DFT results

formula	functional	remark	threshold shift [V]	added thickness [Å]	energy per cation from its crystalline oxide [eV]
amorphous SiO2/largely crystalline HfO2 with an oxide layer of 75% Ho and 25% Ce	r2SCAN	a learned potential made the glass	-0.411	2.607	0.070